r²SCAN predicts that La2Pt4GeP3 in P-4m2 has a real part of the relative permittivity at 633 nm of 5.6 and an absorptive part ε2 of the complex permittivity for 633 nm light of 14.

r²SCAN predicts that Hf₃NiRh₂Ga₃ in P6̄2m has a real part of the relative permittivity at 633 nm of 9.0 and an absorptive part ε2 of the complex permittivity for 633 nm light of 22.

r²SCAN predicts that Y₂SnSi in Amm2 has a real part of the relative permittivity at 633 nm of 7.6 and an absorptive part ε2 of the complex permittivity for 633 nm light of 12.

r²SCAN gives Sc4Ru7Si6 in Im-3m a real part of the relative permittivity at 633 nm of 6.2 and an absorptive part ε2 of the complex permittivity for 633 nm light of 22.